DFT results

r2SCAN gives intermetallic Mo$_6$Ga$_{31}$ (P$\bar{1}$) a cell volume V (Z = 2) of 1282 Å³ and a volume per atom of 17.32 Å³.

r2SCAN predicts that intermetallic Hf$_5$Re$_4$Cu (P4/mmm) has a cell volume V (10 atoms) of 173.5 Å³ and a volume per atom of 17.35 Å³.

PBE gives greenockite (CdS) a cell volume V of 105.3 Å³, a number of atoms in the cell of 4 and a volume per atom of 26.32 Å³.

PBEsol gives Cd4S2SeTe (P-4m2) a cell volume V of 220.7 Å³, a number of formula units Z of 1 and a volume per atom of 27.59 Å³.

BEEF-vdW gives Cs$_2$Pd$_3$Se$_4$ (cesium palladium selenide) (Fmmm) a cell volume V of 1132 Å³ and a number of formula units Z of 4.

HSE12s gives A15 Ta$_3$Sn a cell volume V of 148.0 Å³, a number of atoms in the cell of 8 and a volume per atom of 18.50 Å³.

r2SCAN+D4 gives N2O (Pnma) a cell volume V of 182.7 Å³ and a number of atoms in the cell of 12.

PBE predicts that 21R-SiC has a cell volume V (hexagonal axes) of 440.9 Å³ and a number of formula units Z of 21.

PBEsol predicts that AgNiO2 (C2/c) has a cell volume V of 179.0 Å³ and a number of formula units Z of 4.

r2SCAN gives SrYGaTe$_4$ (strontium yttrium gallium telluride) (P$\bar{1}$) a cell volume V of 517.9 Å³ and a number of formula units Z of 2.

SevenNet-l3i5+D3(BJ) (machine-learned potential) predicts that Ga2SeS (P63mc) has a cell volume V of 184.7 Å³ and a number of atoms in the cell of 8.

HSE06 gives KMnCl3 (Pm-3m) a cell volume V (Z = 1) of 128.0 Å³.